Ti2Si2N5 (R-3m) / r²SCAN+rVV10 / mass density 4.09 g cm⁻³ / atomization energy per atom 6.37 eV/atom / electronic density of states at the Fermi level N(E_F) 0.14 per eV per atom
SrIn2P2 (P63/mmc) / hybrid DFT (HSE06) / calculated band gap E_g 1.0 eV
Cs3AuSe2 (R-3c) / DFT-PBE / calculated minimum direct band gap 1.87 eV
(BrCl)2(BrF3) (Cm) / r²SCAN+rVV10 / heat of formation -0.5 eV/atom